Computed values

triclinic C$_{12}$H$_8$MnN$_2$Se$_3$Sn (space group P$\bar{1}$, no. 2) / r²SCAN+rVV10 / minimum hydrogen–carbon bond distance d$_{min}$: 1.08 Å / minimum nitrogen–carbon bond distance d$_{min}$: 1.33 Å / first-neighbor distance r(C–C): 1.36 Å / minimum nitrogen–manganese bond distance d$_{min}$: 2.22 Å / minimum tin–selenium bond distance d$_{min}$: 2.48 Å
orthorhombic Ca$_3$AgSn intermetallic (space group Cmcm, no. 63) / r2SCAN / minimum calcium–silver bond distance d$_{min}$: 3.18 Å / minimum calcium–tin bond distance d$_{min}$: 3.22 Å
trigonal NiRh$_2$In$_3$ intermetallic (space group P$\bar{3}$m1, no. 164) / r2SCAN / minimum nickel–indium bond distance d$_{min}$: 2.71 Å / minimum rhodium–indium bond distance d$_{min}$: 2.72 Å
Nb3SiN (space group Cmcm) / r2SCAN / minimum niobium–nitrogen bond distance d$_{min}$: 2.13 Å / minimum niobium–silicon bond distance d$_{min}$: 2.57 Å